## wurtzite MgTe
r²SCAN results
conventional cell volume (Z = 2): 134.9 Å³

## BaPtGe$_3$ (Fmm2)
MACE-MPA-0 (machine-learned potential) results
conventional cell volume: 444.6 Å³
number of atoms in the cell: 20